Calculated properties

Formula, Symmetry, Functional, Remark, Result
cubic ZnRhCoMn, "F-43m, #216", DFT-r2SCAN, -, net moment per formula unit 0.00 μB
trigonal GaIr3Ba4, "P-3m1, #164", DFT-r2SCAN, -, total magnetic moment 0.00 μB per formula unit
Mn2NbO6, P42nm, r2SCAN+U, -, total spin moment per formula unit 7.00 μB
triclinic MnO(OH)·H2O, "P1, #1", r2SCAN+U, the magnetic order is undecided, total magnetic moment 1.3 μB/formula unit
Co3RhNi2, P3m1, N12, another spin order may be lower, magnetic moment 6.45 μB/formula unit
monoclinic Ga2BeSiN4, "Pc, #7", DFT-HSE06, -, total magnetic moment 0.00 μB/formula unit
KLi4Br5, Cc, r2SCAN+rVV10, -, total magnetic moment 0.00 μB per formula unit
tetragonal AgPtMn, "I4mm, #107", DFT-PBEsol, another spin order may be lower, magnetic moment 4.08 μB per formula unit
AgNbO3, R-3, r2SCAN+U, -, total magnetic moment per formula unit 0.00 μB
orthorhombic AuRbSeS, "Cmmm, #65", r2SCAN+rVV10, -, total spin moment 0.00 μB/formula unit
monoclinic Na3NO4, "P21, #4", DFT-r2SCAN, -, total magnetic moment 0.00 μB/formula unit
hexagonal Tm9Ca4O8H4F15, "P63mc, #186", DFT-r2SCAN, 4f moments left out, magnetic moment per formula unit 0.00 μB